Calculated properties

| crystal | symmetry | case | theory | remark | result |
|---|---|---|---|---|---|
| molybdenite (MoS2) | P6_3/mmc, No. 194 | Nd on the Mo site (NdMo) | HSE | further charges may be stable; The perfect crystal gains by a distortion that a defect or a carrier set off in another calculation, so it is probably unstable at 0 K, and these numbers are for the undistorted form; 4f levels left out | transition level above valence band (0/-1) 0.08 eV; transition level below conduction band (0/-1) 1.26 eV |
| Pd(IO3)2 | Pbca | N on O's site, site 8c at 0.12 0.68 0.61 | HSE | - | transition level above valence band (+1/0) 0.24 eV; transition level below conduction band (+1/0) 2.61 eV; transition level above valence band (0/-1) 1.47 eV; transition level below conduction band (0/-1) 1.38 eV |
| ZnInAsTe | R3m | As on Te's site | DD-RSH-CAM | - | transition level above valence band (0/-1) 0.04 eV; transition level below conduction band (0/-1) 1.18 eV |
| Cu2CdSiTeSe3 | Cm, No. 8 | In on the Cd site (InCd) | HSE | - | transition level above valence band (+1/0) 1.17 eV; transition level below conduction band (+1/0) 0.20 eV; transition level above valence band (0/-1) 1.32 eV; transition level below conduction band (0/-1) 0.06 eV |